{"formula": "FeCo5Al6", "sg": "Cmmm", "xc": "r2SCAN", "formation energy [eV atom⁻¹]": -0.48}
{"formula": "PbMoSe4", "sg": "I41/a", "xc": "PBEsol", "lowest Γ-point phonon frequency excluding acoustic modes (imaginary reported as negative) [cm⁻¹]": 18.19}
{"formula": "HfCrSi", "sg": "Pnma", "xc": "r2SCAN", "percent expansion of the a axis for 1% volume expansion": 0.25, "percentage b-axis strain at 1% volumetric strain": 0.48, "percent c-axis strain at 1% volumetric strain": 0.27}
{"formula": "LiNb6Cl19", "sg": "Pmma", "case": "V_Nb, site 4j at 0.19 0.5 0.28, in the growth that favours it most", "xc": "r2SCAN+rVV10 with HSE06 band edges", "remark": "further charges may be stable", "midgap formation energy [eV]": 0.77}
{"formula": "LuFe2O4", "sg": "R-3m", "lab value": "a = 3.441, c = 25.28 Å (diffraction)", "xc": "RPBE", "a [Å]": 3.463, "lattice parameter c [Å]": 25.623}
{"formula": "RbMgNpTe3", "sg": "Cmcm", "case": "237Np Mössbauer spectroscopy", "xc": "r2SCAN+rVV10", "chemical isomer shift of neptunium with respect to NpAl2 [mm/s]": 25}
{"formula": "c-In2O3 (111)", "lab value": "In2O3 (Ia-3): surface ionisation energy 8.15 eV", "xc": "r2SCAN", "surface ionization energy [eV]": 6.44}
{"formula": "ordered Ca3BiAs0.5P0.5", "sg": "P21/c", "xc": "r2SCAN+rVV10", "mass-specific isochoric heat capacity at 298 K [J/g·K]": 0.310}
{"formula": "C16H18CuO10", "sg": "P-1", "xc": "r2SCAN+rVV10", "NN H–O separation [Å]": 0.99, "NN H–C separation [Å]": 1.08, "NN C–O separation [Å]": 1.23, "NN C–C separation [Å]": 1.38, "NN Cu–O separation [Å]": 1.94}
{"formula": "Sr5SeS4", "sg": "C2/m", "xc": "r2SCAN+rVV10 with HSE06 band edges", "p-type pinning energy E_pin(p) − E_VBM [eV]": -0.37, "n-type doping limit (E_CBM − EF) [eV]": -1.43}
{"formula": "Mg2CdO3", "sg": "P-3m1", "xc": "r2SCAN", "calculated lowest direct bandgap [eV]": 2.88}
{"formula": "Zr2Rh3Sn2", "sg": "R3m", "xc": "r2SCAN", "elastic stiffness C11 [GPa]": 240, "elastic stiffness C12 [GPa]": 139, "elastic stiffness C13 [GPa]": 114, "elastic stiffness C33 [GPa]": 245, "elastic stiffness C44 [GPa]": 53.8, "elastic stiffness C14 [GPa]": -18.4}
{"formula": "SrNi2Al9", "sg": "P6/mmm", "case": "(20-21) surface, ending in NiAl over 2 Al", "xc": "r2SCAN", "E_surf [J/m2]": 1.00}
{"formula": "Sc2MgCo2", "sg": "P4/m", "xc": "r2SCAN", "Sc 3d partial density of states at the Fermi level per eV per Sc atom": 0.36, "Co 3d partial density of states at the Fermi level per eV per Co atom": 0.23}
{"formula": "Zr4Al2S", "sg": "C2/m", "xc": "r2SCAN", "Vzz(Al) [×10²¹ V/m²]": -1.45, "aluminum electric field gradient (EFG) asymmetry parameter": 0.78, "magnitude of CQ(Al) [MHz]": 5.13, "highest nuclear quadrupole resonance frequency of aluminum [MHz]": 1.41, "Vzz(S) [×10²¹ V/m²]": -1.36, "sulfur electric field gradient (EFG) asymmetry parameter": 0.10}
{"formula": "LiScO2", "sg": "I41/amd", "case": "Cl_O", "xc": "r2SCAN with HSE06 band edges", "remark": "further charges may be stable", "zero-phonon line (ZPL) for hole capture at q = 0 [eV]": 5.21, "dFC (hole capture, initial charge state 0) [eV]": 0.93, "mean phonon energy Eph for capture of a hole by the 0 charge state [meV]": 69, "lower limit of the Huang-Rhys parameter for hole capture at q = 0": 13.5, "classical activation energy for non-radiative capture of a hole by the defect with charge 0 [eV]": 4.91, "PL peak position for radiative hole capture by the 0 charge state [eV]": 4.28}
{"formula": "RbAt", "sg": "Fm-3m", "xc": "r2SCAN+rVV10", "average net Bader charge per Rb atom [e]": 0.81, "average net Bader charge per At atom [e]": -0.81}
{"formula": "Mg3Ni8In", "sg": "R3m", "xc": "r2SCAN", "unscreened plasma frequency [eV]": 3.96, "Fermi velocity vF (rms) [×10⁵ m/s]": 3.01, "product of resistivity and mean free path [×10⁻¹⁶ Ω m²]": 10.6, "minimum unscreened plasma frequency [eV]": 3.83, "max. plasma freq. [eV]": 4.03, "ρλ along the most favorable axis [×10⁻¹⁶ Ω m²]": 10.4}
{"formula": "Ta6C5", "sg": "P3112", "xc": "r2SCAN", "worst-axis ρ0λ [×10⁻¹⁶ Ω m²]": 48.8}
{"formula": "Fe7Al", "sg": "I4/mmm", "xc": "r2SCAN", "shear modulus [GPa]": 69}
{"formula": "Na3LaNd2Te6", "sg": "C2/m", "xc": "r2SCAN", "RMS displacement per Cartesian direction of Nd atoms at 0 K [pm]": 3.9, "RMS displacement per Cartesian direction of Nd atoms at 300 K [pm]": 11.0}
{"formula": "CsNbSBr4", "sg": "C2", "xc": "r2SCAN+rVV10", "electron m* at 6° relative to the c axis [m0]": 0.91, "electron eff. mass (6° off the (100) normal) [m0]": 4.1, "me* along b [m0]": 6.1}
{"formula": "1T-HfTe2", "xc": "r2SCAN+rVV10", "shear modulus [GPa]": 21, "modulus of elasticity [GPa]": 50}
{"formula": "cubic In2Ge2O7", "case": "V_O⁰", "xc": "r2SCAN", "vacancy formation energy of the most electronegative element [eV]": 4.58, "vacancy-induced change in total magnetic moment [μB]": 0.00}
{"formula": "Mg2PdSi2", "sg": "P4/mbm", "xc": "r2SCAN", "remark": "metallic, and in good metals electrons carry most of the heat", "K/G": 3.57, "longitudinal wave speed cL [km/s]": 5.66, "transverse elastic wave velocity vt [km/s]": 2.56, "average sound velocity [km/s]": 2.88, "Debye characteristic temperature [K]": 336, "minimum lattice thermal conductivity κ_min [W/mK]": 0.92}
{"formula": "FeSiO3", "sg": "C2/c", "xc": "HSE06", "magnetic moment [μB/atom]": 0.00}
{"formula": "La3Pd2Ag4", "sg": "C2/m", "xc": "r2SCAN", "spectral reflectance R(λ) at 450 nm [%]": 42, "spectral reflectance R(λ) at 550 nm [%]": 45, "spectral reflectance R(λ) at 633 nm [%]": 53, "spectral reflectance R(λ) at 650 nm [%]": 55}
{"formula": "beta-B2O3", "sg": "Cmc21", "xc": "derived from r2SCAN and from diffusion Monte Carlo on cohesion (with LDA's fixed nodes)", "DMC cohesive energy density [eV/Å³]": 0.902}
{"formula": "Ba2PtAuAl4", "sg": "Amm2", "xc": "r2SCAN", "remark": "metallic, and in good metals electrons carry most of the heat", "K/G": 1.88, "longitudinal wave speed cL [km/s]": 3.92, "transverse elastic wave velocity vt [km/s]": 2.18, "average sound velocity [km/s]": 2.43, "Debye characteristic temperature [K]": 248, "minimum lattice thermal conductivity κ_min [W/mK]": 0.54}
{"formula": "In7SnBi2", "sg": "P-1", "xc": "r2SCAN+rVV10", "average volume per atom [Å³ per atom]": 27.7}
{"formula": "CuIn2Se4", "sg": "I-4", "xc": "r2SCAN+rVV10", "unscreened plasma frequency [eV]": 2.57, "Fermi velocity vF (rms) [×10⁵ m/s]": 3.15, "product of resistivity and mean free path [×10⁻¹⁶ Ω m²]": 24.6, "minimum unscreened plasma frequency [eV]": 2.54, "max. plasma freq. [eV]": 2.58, "ρλ along the most favorable axis [×10⁻¹⁶ Ω m²]": 24.4}
{"formula": "Ca3MgGa", "sg": "Cmcm", "xc": "r2SCAN", "average volume per atom [Å³ per atom]": 30.1}